Computed values

| Compound | Space group | Theory | Result |
|---|---|---|---|
| AuAlTe2 | I-42d | LDA | conventional cell volume (Z = 4) 464.9 Å³; volume per atom 29.05 Å³ |
| ZrNb2C2 | Immm | LDA | conventional cell volume 136.3 Å³; number of formula units Z 2 |